Calculated properties

At the PBE level, CoPt₂Ni (space group Cmmm) shows a unit cell volume of 107.6 Å³ and a number of atoms in the cell of 8. According to r2SCAN, Ti₂Cd (space group I4/mmm) has a volume of the unit cell of 109.0 Å³, a number of formula units Z of 2 and a volume per atom of 18.17 Å³. According to PET-OMat-S (machine-learned potential), Cd₂HgSnS₄ (space group Pmm2) has a conventional cell volume (Z = 1) of 226.6 Å³ and a volume per atom of 28.33 Å³. According to r2SCAN, Cs₉Ni₈O₁₇ (space group P1) has a unit cell volume of 753.1 Å³, a number of formula units Z of 1 and a volume per atom of 22.15 Å³. At the r2SCAN level, Ag₄OSe (space group P4mm) shows a unit-cell volume (Z = 1) of 127.5 Å³. According to r²SCAN+rVV10, Ag₂RhSiSe₅ (space group P1̄) has a cell volume (Z = 2) of 390.1 Å³. At the RPBE level, BaNd2ZnO5 (space group I4/mcm) shows a conventional cell volume (36 atoms) of 559.4 Å³ and a volume per atom of 15.54 Å³. According to MACE-MPA-0+D3(BJ) (machine-learned potential), In₂NP (space group P6̄m2) has a unit cell volume of 79.46 Å³ and a number of formula units Z of 1. At the r²SCAN+rVV10 level, Lu₂NiZnSi₂ (space group Pmm2) shows a unit cell volume of 103.5 Å³, a number of formula units Z of 1 and a volume per atom of 17.25 Å³. According to PBEsol, MgFePd₆ (space group I4mm) has a unit cell volume (16 atoms) of 231.2 Å³. At the PBEsol level, In2YAlN4 (space group Pm) shows a volume of the conventional unit cell (8 atoms) of 116.2 Å³. At the HSE06+D3 level, cotunnite-type SnCl2 (space group Pnma) shows a conventional cell volume of 307.9 Å³ and a number of atoms in the cell of 12. According to r2SCAN, Ni7Cu (space group Fm-3m) has a unit-cell volume of 339.3 Å³ and a number of atoms in the cell of 32. At the r2SCAN level, W₃Nb (space group Ama2) shows a unit-cell volume (16 atoms) of 265.8 Å³ and a volume per atom of 16.61 Å³. At the HSE06 level, CuAl₄ (space group R3̄m) shows a volume of the unit cell (hexagonal axes, Z = 3) of 229.3 Å³. According to WC, InGa3Al2As6 (space group P3m1) has a cell volume V (12 atoms) of 289.8 Å³.